Calculated properties

When KYIn₂I₃Cl₃ (#1) is calculated with GGA-PBEsol, the volume of the unit cell (Z = 1) is 364.9 Å³.